First-principles data

Al3 Ga5 Se5 Te3 [#156] was studied in r²SCAN+D3(BJ), where its unit-cell volume equals 429.7 Å³ and its number of formula units Z equals 1.
TaRh2 [Cmmm] was studied in optB88-vdW, where its volume of the unit cell equals 183.2 Å³ and its number of formula units Z equals 4.
Br6 Na2 Pb1 V1 [#146] was studied in r²SCAN+U+rVV10, where its unit cell volume (hexagonal axes, 30 atoms) equals 875.7 Å³.
Lu1 Pr1 Te3 [#63] was studied in PBE, where its unit cell volume equals 656.0 Å³, its number of formula units Z equals 4 and its volume per atom equals 32.80 Å³.